First-principles data

ZrPdGe in Pnma
functional: GGA-PBEsol
conventional cell volume: 200.8 Å³
number of atoms in the cell: 12

RhNiF6 in #148
functional: GGA-PBEsol
cell volume V (hexagonal axes): 281.0 Å³
number of atoms in the cell: 24
volume per atom: 11.71 Å³